1. Ca1 Co1 N4 Nb2 (space group Cmcm): DFT-r2SCAN unsigned quadrupole coupling constant (QCC) of Co 44.3 MHz, maximum cobalt nuclear quadrupole resonance (NQR) frequency 9.39 MHz, electric field gradient V_zz at Nb -3.12 ×10²¹ V/m², EFG asymmetry parameter η at the Nb site 0.76, unsigned quadrupole coupling constant (QCC) of Nb 24.1 MHz, maximum niobium nuclear quadrupole resonance (NQR) frequency 3.83 MHz